First-principles data

[r2SCAN+rVV10, with independent particles] hexagonal Zn7Al intermetallic (space group #187): film extinction coefficient at 365 nm = 4.56, n_film(365 nm) = 0.87
[r2SCAN, with independent particles] rhombohedral YScS2 (yttrium scandium sulfide) (space group #166): film extinction coefficient at 365 nm = 0.31, n_film(365 nm) = 1.34